formula; symmetry; theory; volume of the unit cell [Å³]; number of atoms in the cell
D022 NbPd3; I4/mmm; GGA-PBEsol; 119.7; 8